compound & space group & system & method & result \\
\hline
K2PtSb2 (010) & #63 & 14.5-Å-thick slab & GGA-PBEsol & E_vac − E_CBM 2.26 eV \\
LaRh5SnP2 & #123 & - & r²SCAN & La-site Vzz 5.20 ×10²¹ V/m²; ηQ(La) 0.00; La quadrupolar coupling magnitude 25.9 MHz; maximum lanthanum nuclear quadrupole resonance (NQR) frequency 5.55 MHz; Sn-site Vzz -6.80 ×10²¹ V/m²; ηQ(Sn) 0.00 \\